Simulation summary

Within r2SCAN+rVV10, Sr3Tl2Ge (Cmcm) is found to have a unit cell volume (24 atoms) of 792.0 Å³ and a volume per atom of 33.00 Å³.
Ta5WMo4 (P4/mmm, #123) was studied in EAM (force field), where its unit cell volume (10 atoms) equals 167.3 Å³.
Sn2Ge (P42/ncm, #138) was studied in r2SCAN, where its volume of the conventional unit cell equals 383.3 Å³ and its number of atoms in the cell equals 12.
Ba6HgTe3I2 (C2/m, #12) was studied in r2SCAN+rVV10, where its unit-cell volume equals 1031 Å³, its number of formula units Z equals 2 and its volume per atom equals 42.97 Å³.
Within HSEsol, caesium silver indium bromide (I-42m, #121) is found to have a unit cell volume of 853.4 Å³, a number of formula units Z of 2 and a volume per atom of 42.67 Å³.
Within r2SCAN, LiCo3Al4 (Im-3m) is found to have a cell volume of 188.6 Å³ and a number of formula units Z of 2.
WPoO6 (R-3, #148) was studied in r2SCAN+U, where its unit cell volume (hexagonal axes, Z = 3) equals 309.8 Å³.
Within r2SCAN+U, MgFeCr4O8 (F-43m, #216) is found to have a volume of the conventional unit cell of 586.9 Å³ and a number of formula units Z of 4.
CaAg6Sn2 (P4/mmm, #123) was studied in PBEsol, where its cell volume equals 186.4 Å³, its number of formula units Z equals 1 and its volume per atom equals 20.71 Å³.
Sr4N2FCl (R-3m) was studied in PET-MAD-S 1.6 (machine-learned potential), where its conventional cell volume (hexagonal axes) equals 505.7 Å³ and its number of formula units Z equals 3.
Within PBE, NiPdRh4S8 (F-43m, #216) is found to have a volume of the conventional unit cell (Z = 4) of 954.5 Å³ and a volume per atom of 17.04 Å³.
NbWSi3C5 (P3m1) was studied in SevenNet-l3i5 (machine-learned potential), where its unit cell volume (Z = 1) equals 116.4 Å³ and its volume per atom equals 11.64 Å³.
Within r2SCAN+rVV10, PtGa2Br8 (C2/m) is found to have a cell volume V (Z = 2) of 685.7 Å³.
FeB3 (Pmm2, #25) was studied in r2SCAN, where its cell volume V equals 115.7 Å³ and its number of atoms in the cell equals 16.
Within rev-vdW-DF2, SnZnO2 (Pm, #6) is found to have a unit-cell volume of 75.05 Å³, a number of atoms in the cell of 4 and a volume per atom of 18.76 Å³.
Within PBEsol, face-centered cubic ruthenium metal is found to have a volume of the conventional unit cell (4 atoms) of 53.48 Å³.